First-principles data

KTaWO6 in Cm; r2SCAN; total magnetic moment 0.00 μB/formula unit
MgHgCd2S4 in I-42m; r2SCAN+rVV10; total magnetic moment 0.00 μB/formula unit
SrCoO₂ in Cmmm; r2SCAN; total magnetic moment 0.00 μB/formula unit
Sc₂Zr₂Ti₃MnP₄ in Cmm2; r2SCAN (remark: another spin order may be lower); total magnetic moment 1.69 μB/formula unit
CuInCl₄ in P4̄2c; r2SCAN+rVV10; total magnetic moment 0.00 μB/formula unit
Ba₃VN₃ in P6₃/m; r2SCAN; total magnetic moment 1.00 μB/formula unit
BaIn₂BiSb in Pm; r2SCAN+rVV10; total magnetic moment 0.00 μB/formula unit
PdV₂S₆ in C2/m; r2SCAN+rVV10; total magnetic moment 0.00 μB/formula unit